1. Sr₂PbZr₃O₉ in Pnma: r2SCAN meta-GGA calculated bandgap 4.08 eV
2. Rb₂TlPuSe₄ in P2/m: r2SCAN+rVV10 calculated bandgap 0.00 eV